the study of doping limits (r2SCAN, against HSE06's band edges) gives AlGa2Sb3 (space group I-4m2, no. 119) a n-type doping limit below the conduction-band bottom of -0.13 eV and a p-type doping limit above the valence-band top of -0.69 eV. MACE-MPA-0 (machine-learned potential) predicts that InBPAs (space group Pmn21, no. 31) has a lowest optical phonon at the zone centre (negative if imaginary) of 61.65 cm⁻¹. HSE06 gives C44H28LiN4 (space group P-1, no. 2) a theoretical least direct gap of 1.05 eV. HSE12 gives neutral O at an interstitial site (O_i) in Co5Ge (space group Cmmm, no. 65) (calculated in a cell of 36 atoms) (remark: doubtful: the cells may be in different spin or electronic states, so their differences needn't come from the stated change) a density of states within about 0.4 eV of the Fermi level of 0.199 states/eV per atom, a spin polarisation near the Fermi level of 4.93 %, a net spin moment of the cell of 54.6 μB and a largest spin moment on one atom of 2.088 μB. r2SCAN shifted to the HSE06 gap gives NaPO2F2 (space group P-1, no. 2) a refractive index at long wavelengths of 1.40, an electronic permittivity of 1.97, a refractive index at 589 nm of 1.41, a birefringence at long wavelengths of 0.049, a birefringence at 589 nm of 0.051 and a Abbe number of 90. r2SCAN gives Mn2VB4 (space group Immm, no. 71) a density of 5.94 g/cm³, an energy above competing phases of -13 meV/atom, a cohesive energy of 5.76 eV/atom and a states at Fermi level of 0.25 per eV per atom. LDA predicts that GaNi4Nb (space group C2/m, no. 12) (remark: doubtful: it includes the strain energy of another functional's geometry) has a formation energy of -0.28 eV/atom. r2SCAN+rVV10 gives TaTl5Se6 (space group C2/m, no. 12) an interband ε2 (3 eV) of 9.6 and an interband ε2 (5 eV) of 11. r2SCAN+rVV10 gives YGe(001) (Cmcm)/TiC(100) (Fm-3m) a work of separation of 1.90 J/m², a shortest distance across of 1.94 Å and a contact potential of -1.35 eV. r2SCAN+rVV10 predicts that SnInIBr4 (space group C2/m, no. 12) has a theoretical least direct gap of 2.43 eV and a theoretical band gap with spin-orbit coupling of 2.33 eV. r2SCAN gives PtGeSb (space group P21/c) a volume of 20.6 Å³/atom. PBEsol gives the (110) face of NiBiTe (space group Pmn21, no. 31) (spin-unpolarized) a work function of 4.42 eV.